Calculations on a Rb2PtC2(10-10) [P-3m1]/ZrO2(100) [P42/nmc] junction with r2SCAN+rVV10 yield a W_sep of 0.624 J/m^2, a shortest nearest-neighbor distance across the interface of 2.69 Å and an interface dipole of -1.92 eV.
Calculations on K(110) on TiAl-ended Ti3AlN(001) (antiperovskite structure) with r2SCAN+rVV10 yield a W_sep of 0.78 J/m^2, a W_adh (upper limit 2 × metal surface energy) of 0.26 J/m^2, a contact angle θ of 0 deg and a vertical distance across the interface of 3.22 Å.